First-principles data

1. tetragonal As$_2$CaNi$_4$ [P4$_2$/mnm]: r2SCAN meta-GGA 400–700 nm absorption cross section per volume of a sphere in water in the small-particle limit 23 μm²/μm³, 700–1350 nm absorption cross section per volume of a sphere in water in the small-particle limit 6.4 μm²/μm³
2. monoclinic O$_2$Zr [P2$_1$/c], vacancy–H defect pair (v$_{Zr}$–H$_{i}$): HSE06 hybrid DFT (remark: shallow levels aren't counted) minimum stable defect charge q -3 e